When Pd(001) on Nb$_2$O$_5$(100) (B-type pentoxide type) is calculated with r²SCAN+rVV10, the spacing is 1.75 Å.
When Pt(111) on TiO2(110) (brookite structure) is calculated with r²SCAN+rVV10, the spacing is 2.09 Å.